Computed values

With PBEsol+DMFT, we obtain for NbW₂S₈ (No. 164) an electronic heat capacity coefficient γ of 20.44 mJ/(mol K²).